First-principles data

formula  method  scattering efficiency of the strongest Raman-active phonon [×10⁻⁹ per cm per sr]  total Raman efficiency S_tot [×10⁻⁹ per cm per sr]  mean optical dielectric constant
B1 lutetium nitride  r2SCAN  0  0  10.80